Computed values

| crystal | symmetry | theory | volume of the conventional unit cell (Z = 4) [Å³] |
|---|---|---|---|
| potassium fluoride | Fm-3m, cubic | GGA-PBE | 159.1 |